Calculated properties

| Formula | Symmetry | Theory | Static refractive index n(0) | Electronic contribution to the dielectric constant | Index of refraction n for 589 nm light | Static electronic birefringence | Birefringence value (Δn) at λ = 589 nm | V$_{d}$ |
|---|---|---|---|---|---|---|---|---|
| Li6NiCo(CO3)2(PO4)2 | Pm | r²SCAN+U shifted to the HSE06 gap | 1.64 | 2.69 | 1.66 | 0.092 | 0.096 | 60 |
| tetragonal LaAc(AsO4)2 | I-4m2, no. 119 | r²SCAN shifted to the HSE06 gap | 1.78 | 3.16 | 1.80 | 0.068 | 0.070 | 54 |